First-principles data

With r2SCAN, we obtain for W2ReB3 (space group Cmcm) a total magnetic moment of 0.00 μB/formula unit.
Calculations on MoLaK₂O₅ (space group Pnma) with r2SCAN yield a magnetic moment of 0.00 μB/formula unit.